DFT results

formula	space group	system	method	result
CdO	Fm-3m	-	r2SCAN-L	D(E) averaged from about 0.2 eV below to about 0.2 eV above EF 0.180 states/eV per atom; average Fermi velocity 2.035 10⁵ m/s
CsSe2Sm	R-3m	-	SCAN+rVV10	D(E) averaged from about 0.2 eV below to about 0.2 eV above EF 0.576 states/eV per atom; average Fermi velocity 0.856 10⁵ m/s; spin polarisation in the vicinity of the Fermi level 99.99 %; maximum atom-resolved spin moment 5.096 Bohr magnetons
SiSnTi2	I-4m2	-	GGA-PBEsol	D(E) averaged from about 0.2 eV below to about 0.2 eV above EF 0.781 states/eV per atom; average Fermi velocity 3.130 10⁵ m/s; Voigt–Reuss–Hill shear modulus 69.44 GPa; VRH Young's modulus 176.9 GPa; C11 211.9 GPa; C12 146.6 GPa
HfRuCuSi2	I-4m2	+2.25% biaxial strain in the (001) plane	HISS	D(E) averaged from about 0.2 eV below to about 0.2 eV above EF 0.500 states/eV per atom; energy relative to the unstrained structure 11.95 meV per atom; half-trace of the in-plane stress tensor (compression negative) 5.646 GPa
Pd2Cu	I4/mmm	-	GGA-PBEsol	D(E) averaged from about 0.2 eV below to about 0.2 eV above EF 1.223 states/eV per atom; average Fermi velocity 3.109 10⁵ m/s; orientationally averaged unscreened plasma frequency 6.166 eV; ab-plane unscreened plasma frequency 6.423 eV; intraband plasma frequency ωp (E ∥ c) 5.616 eV; orientation-averaged ρλ product 7.266 10⁻¹⁶ Ω m²
Ag3Cu3La2Sr	P-62m	-	TASK	D(E) averaged from about 0.2 eV below to about 0.2 eV above EF 0.568 states/eV per atom
Ge3SiSn4	Pmm2	-	LDA	D(E) averaged from about 0.2 eV below to about 0.2 eV above EF 0.113 states/eV per atom
Ca5Pb4Al	P4/mmm	at 1 GPa	r2SCAN+rVV10	D(E) averaged from about 0.2 eV below to about 0.2 eV above EF 0.349 states/eV per atom